When the interface of GaN with In$_{0.25}$Al$_{0.625}$Ga$_{0.125}$N, strained to GaN (0001) is calculated with HSE06 + SOC, the computed first layer's gap is 3.223 eV and the computed second layer's gap is 3.343 eV.